DFT results

| Crystal | Symmetry | Method | Result |
|---|---|---|---|
| Ag3Sn | No. 194 | SevenNet-0 (machine-learned potential) | unit cell volume (8 atoms) 157.0 Å³ |
| KCdSbBrCl5 | P1 | GGA-PBEsol | unit cell volume (9 atoms) 281.4 Å³ |
| KPH | No. 1 | GGA-PBEsol | unit cell volume (Z = 2) 143.6 Å³; volume per atom 23.93 Å³ |
| Hg2AsBr | No. 51 | r2SCAN+D4 | unit cell volume (Z = 4) 492.5 Å³ |
| TlAg16Ga7Al8S32 | No. 82 | r2SCANh | unit cell volume (128 atoms) 2762 Å³ |
| Ti4Mg3 | No. 139 | MACE-MPA-0 (machine-learned potential) | unit cell volume 267.6 Å³; number of formula units Z 2 |
| Ca2Mn2SbAs3 | No. 31 | r2SCAN+rVV10 | unit cell volume 351.4 Å³; number of formula units Z 2 |
| In4B3P6Sb | R3m | PET-OMat-S (machine-learned potential) | unit cell volume (hexagonal axes) 873.0 Å³; number of atoms in the cell 42; volume per atom 20.79 Å³ |